r2SCAN predicts that ScHf3Pd4 in Pm has an elastic constant (C44) of 56.1 GPa, an elastic constant (C55) of 16.6 GPa, an elastic constant (C66) of 45.6 GPa, an elastic constant (C15) of 1.8 GPa, an elastic constant (C25) of 3.2 GPa and an elastic constant (C35) of 4.1 GPa. PBEsol gives Hg2Yb in P6/mmm, hexagonal (remark: without LO-TO splitting) a highest zone-center phonon of 126 cm⁻¹. r2SCAN predicts that Pt12WMg3 in P4/mmm, tetragonal has an elastic constant (C11) of 313 GPa, an elastic constant (C12) of 178 GPa, an elastic constant (C13) of 178 GPa, an elastic constant (C33) of 307 GPa, an elastic constant (C44) of 116 GPa and an elastic constant (C66) of 119 GPa. r2SCAN gives Mg2AuZn in P4/mmm an absorption of a small sphere in water (400 to 700 nm) of 6.9 μm²/μm³ and an absorption of a small sphere in water (700 to 1350 nm) of 1.3 μm²/μm³. r2SCAN gives ScYTeS in R3m, rhombohedral a states at the Fermi level per eV per atom of its element (Y 4d) of 0.21, a states at the Fermi level per eV per atom of its element (Sc 3d) of 0.21, a states at the Fermi level per eV per atom of its element (Te 5s) of 0.002, a states at the Fermi level per eV per atom of its element (Te 5p) of 0.014 and a states at the Fermi level per eV per atom of its element (S 3p) of 0.014. r2SCAN predicts that ZnPtSc2 in P4/mmm, tetragonal has an elastic constant (C11) of 191 GPa, an elastic constant (C12) of 59.5 GPa, an elastic constant (C13) of 95.3 GPa, an elastic constant (C33) of 160 GPa, an elastic constant (C44) of 73.0 GPa and an elastic constant (C66) of 32.2 GPa. r2SCAN gives BiNiDy in F-43m, cubic (at T = 300 K) a frequency below which heat is carried (50%) of 67 cm-1 and a frequency below which heat is carried (90%) of 119 cm-1. r2SCAN+U shifted to the HSE06 gap predicts that GaNiTeO6 in P-31c, trigonal has an efficiency of an ideal solar cell 0.5 μm thick by direct absorption of 29.2 %.